{"formula": "BeCdTe2", "sg": "Pmc21, No. 26", "case": "(010) face, terminated by Te over Be", "xc": "r²SCAN+rVV10", "calculated energy gap at the surface [eV]": 1.76}
{"formula": "RuGaSbO6", "sg": "P42nm, No. 102", "case": "(110) face, terminated by 3 O over Ga2Ru2Sb2O6", "xc": "r²SCAN", "calculated energy gap at the surface [eV]": 0.22}
{"formula": "AgBa2F8", "sg": "Immm, No. 71", "case": "(112) face, terminated by F over Ba", "xc": "r²SCAN", "calculated energy gap at the surface [eV]": 1.12}